DFT results

r²SCAN predicts that cubic YScAl4 (F-43m, No. 216) has an elastic constant (C11) of 193 GPa, an elastic constant (C12) of 38.1 GPa and an elastic constant (C44) of 65.2 GPa.
r²SCAN predicts that Hf2Rh3Sn (P-3m1) has an elastic constant (C11) of 268 GPa, an elastic constant (C12) of 165 GPa, an elastic constant (C13) of 134 GPa, an elastic constant (C33) of 229 GPa, an elastic constant (C44) of 9.5 GPa and an elastic constant (C14) of -4.3 GPa.
r²SCAN gives tetragonal LiNdTiO4 (P4/nmm, No. 129) an elastic constant (C11) of 249 GPa, an elastic constant (C12) of 80.9 GPa, an elastic constant (C13) of 114 GPa, an elastic constant (C33) of 137 GPa, an elastic constant (C44) of 78.3 GPa and an elastic constant (C66) of 91.0 GPa.
r²SCAN predicts that tetragonal HfRuPtAl (I-4m2, No. 119) has an elastic constant (C11) of 301 GPa, an elastic constant (C12) of 178 GPa, an elastic constant (C13) of 155 GPa, an elastic constant (C33) of 331 GPa, an elastic constant (C44) of 101 GPa and an elastic constant (C66) of 156 GPa.
r²SCAN gives rhombohedral Sc4Pd2AgAu (R-3m, No. 166) an elastic constant (C11) of 158 GPa, an elastic constant (C12) of 90.0 GPa, an elastic constant (C13) of 86.8 GPa, an elastic constant (C33) of 159 GPa, an elastic constant (C44) of 29.6 GPa and an elastic constant (C14) of -4.5 GPa.
r²SCAN predicts that rhombohedral Y2CrIr3 (R-3m, No. 166) has an elastic constant (C11) of 311 GPa, an elastic constant (C12) of 113 GPa, an elastic constant (C13) of 110 GPa, an elastic constant (C33) of 277 GPa, an elastic constant (C44) of 44.6 GPa and an elastic constant (C14) of 5.3 GPa.
r2SCAN+rVV10 predicts that Ba3SiO (Pm-3m) has an elastic constant (C11) of 89.8 GPa, an elastic constant (C12) of 22.7 GPa and an elastic constant (C44) of 26.6 GPa.
r²SCAN predicts that monoclinic CaTeO3 (P21, No. 4) has an elastic constant (C46) of -2.1 GPa.
r²SCAN predicts that Ba4In6O13 (Iba2) has an elastic constant (C11) of 190 GPa, an elastic constant (C12) of 90.1 GPa, an elastic constant (C13) of 63.6 GPa, an elastic constant (C22) of 166 GPa, an elastic constant (C23) of 83.5 GPa and an elastic constant (C33) of 195 GPa.
r²SCAN predicts that cubic MgIn7 (Fm-3m, No. 225) has an elastic constant (C11) of 52.1 GPa, an elastic constant (C12) of 39.7 GPa and an elastic constant (C44) of 8.3 GPa.
r²SCAN predicts that trigonal Pt2ScO6 (P-31m, No. 162) has an elastic constant (C11) of 321 GPa, an elastic constant (C12) of 177 GPa, an elastic constant (C13) of 145 GPa, an elastic constant (C33) of 186 GPa, an elastic constant (C44) of 95.4 GPa and an elastic constant (C15) of 2.1 GPa.
r²SCAN gives La4O3N (Cmmm) an elastic constant (C44) of 56.5 GPa, an elastic constant (C55) of 89.2 GPa and an elastic constant (C66) of 55.5 GPa.
r²SCAN gives Ba7Ca2 (P-31m) an elastic constant (C11) of 18.8 GPa, an elastic constant (C12) of 6.3 GPa, an elastic constant (C13) of 2.5 GPa, an elastic constant (C33) of 23.9 GPa, an elastic constant (C44) of 4.8 GPa and an elastic constant (C15) of 4.3 GPa.
r²SCAN predicts that HfV4B2 (Cmmm) has an elastic constant (C44) of 122 GPa, an elastic constant (C55) of 133 GPa and an elastic constant (C66) of 123 GPa.
r2SCAN+rVV10 gives Sr2SbCl (I41/amd) an elastic constant (C11) of 85.0 GPa, an elastic constant (C12) of 11.1 GPa, an elastic constant (C13) of 10.6 GPa, an elastic constant (C33) of 48.0 GPa, an elastic constant (C44) of 14.1 GPa and an elastic constant (C66) of 15.6 GPa.
r²SCAN gives tetragonal Rh2IrInB (P4/mmm, No. 123) an elastic constant (C11) of 410 GPa, an elastic constant (C12) of 123 GPa, an elastic constant (C13) of 130 GPa, an elastic constant (C33) of 466 GPa, an elastic constant (C44) of 84.9 GPa and an elastic constant (C66) of 66.8 GPa.
r2SCAN+rVV10 gives monoclinic Ba6BiP3 (P21/m, No. 11) an elastic constant (C44) of 13.5 GPa, an elastic constant (C55) of 9.2 GPa, an elastic constant (C66) of 11.8 GPa, an elastic constant (C15) of 1.0 GPa, an elastic constant (C25) of -0.8 GPa and an elastic constant (C35) of -5.4 GPa.
r²SCAN predicts that tetragonal CePt3B (P4mm, No. 99) has an elastic constant (C11) of 246 GPa, an elastic constant (C12) of 149 GPa, an elastic constant (C13) of 137 GPa, an elastic constant (C33) of 260 GPa, an elastic constant (C44) of 60.3 GPa and an elastic constant (C66) of 108 GPa.
r2SCAN+rVV10 gives Sr2OTe (Cmcm) an elastic constant (C11) of 94.7 GPa, an elastic constant (C12) of 42.8 GPa, an elastic constant (C13) of 20.4 GPa, an elastic constant (C22) of 76.2 GPa, an elastic constant (C23) of 21.2 GPa and an elastic constant (C33) of 75.2 GPa.
r2SCAN and PBEsol+U gives cubic AgAlCr4S8 (F-43m, No. 216) an elastic constant (C11) of 134 GPa, an elastic constant (C12) of 72.0 GPa and an elastic constant (C44) of 43.1 GPa.
r2SCAN+U and HSE06 gives In2CrVO6 (R3) an elastic constant (C15) of -13.0 GPa.
r²SCAN predicts that BaLaCuS3 (Pnma) has an elastic constant (C11) of 111 GPa, an elastic constant (C12) of 38.1 GPa, an elastic constant (C13) of 48.8 GPa, an elastic constant (C22) of 113 GPa, an elastic constant (C23) of 48.5 GPa and an elastic constant (C33) of 94.1 GPa.
r²SCAN gives monoclinic Ba2PdAu (P21/m, No. 11) an elastic constant (C11) of 46.8 GPa, an elastic constant (C12) of 25.9 GPa, an elastic constant (C13) of 21.2 GPa, an elastic constant (C22) of 49.7 GPa, an elastic constant (C23) of 28.0 GPa and an elastic constant (C33) of 53.3 GPa.
r²SCAN predicts that FeNi5Cu2 (I4/mmm) has an elastic constant (C11) of 273 GPa, an elastic constant (C12) of 154 GPa, an elastic constant (C13) of 170 GPa, an elastic constant (C33) of 258 GPa, an elastic constant (C44) of 134 GPa and an elastic constant (C66) of 119 GPa.